Calculated properties

Formula  Symmetry  Method  Result
zinc-blende HgSe  -  PBEsol  volume of the unit cell 232.2 Å³; number of atoms in the cell 8; volume per atom 29.02 Å³
CaBaSe₂  #166  PBEsol  unit cell volume (hexagonal axes) 359.4 Å³; number of atoms in the cell 12
Al₆Zn₂Rh  #189  HSE06  unit cell volume 140.0 Å³; number of atoms in the cell 9; volume per atom 15.55 Å³
Ni₂Fe₃  #164  MACE-MPA-0 (machine-learned potential)  unit-cell volume 65.78 Å³; number of atoms in the cell 5
NiPdCo  #156  MACE-MPA-0 (machine-learned potential)  cell volume V 38.02 Å³; number of atoms in the cell 3
Li₄CTe₆O  #189  PBE+D3  cell volume (12 atoms) 276.5 Å³; volume per atom 23.04 Å³
Pd₂GeTe₆  #164  r2SCAN  volume of the unit cell (Z = 1) 233.5 Å³
tsumoite (BiTe)  -  PET-MAD-S 1.6+D3(BJ) (machine-learned potential)  unit-cell volume 417.6 Å³; number of formula units Z 6; volume per atom 34.80 Å³